{"formula": "PaV3O6", "sg": "R3", "xc": "DFT-r2SCAN", "Curie point T_c [K]": 235, "mean-field transition temperature T_MF [K]": 325, "Curie-Weiss temperature θ_CW [K]": -189, "magnon bandwidth [meV]": 99, "magnon stiffness constant D [meV Å²]": 474, "A_ex [pJ/m]": 3.2}